First-principles data

Within DFT (LDA), Pb3SnS4 [R-3m] is found to have a volume of the unit cell (hexagonal axes, Z = 3) of 598.7 Å³. Sr6PbSnO2 [P4/mmm] was studied in MACE-MPA-0+D3(BJ) (machine-learned potential), where its volume of the unit cell (Z = 1) equals 267.0 Å³ and its volume per atom equals 26.70 Å³. Rb2Mo2O7 [C2/c] was studied in DFT-r2SCAN, where its unit-cell volume (44 atoms) equals 858.0 Å³. Sc2GaAlN4 [R3m] was studied in TPSS, where its unit cell volume (hexagonal axes) equals 246.3 Å³ and its number of formula units Z equals 3. Within SevenNet-l3i5 (machine-learned potential), FeAsO3 [R3m] (remark: not the ground state) is found to have a volume of the unit cell (hexagonal axes, 15 atoms) of 202.4 Å³. CaVO2 [R-3m] was studied in r²SCAN+U+rVV10, where its conventional cell volume (hexagonal axes) equals 137.9 Å³ and its number of formula units Z equals 3. Within DFT-PBEsol, BaPbTi2O6 [P4/mmm] is found to have a unit cell volume of 123.3 Å³ and a number of atoms in the cell of 10. Within DFT-r2SCAN, HfIr2Cu [Fm-3m] is found to have a cell volume (Z = 4) of 242.4 Å³ and a volume per atom of 15.15 Å³. TiO2 [P42/nmc] was studied in SevenNet-0+D3(BJ) (machine-learned potential), where its unit cell volume equals 58.44 Å³ and its number of formula units Z equals 2. ZrCrAl [Imma] was studied in DFT-r2SCAN, where its cell volume V (12 atoms) equals 211.8 Å³ and its volume per atom equals 17.65 Å³. α-Sr2VO4 [I4/mmm] was studied in SevenNet-0 (machine-learned potential), where its unit cell volume equals 191.4 Å³ and its number of atoms in the cell equals 14. Within r²SCANh, MgHgO2 [R-3m] is found to have a cell volume V (hexagonal axes, 12 atoms) of 158.9 Å³.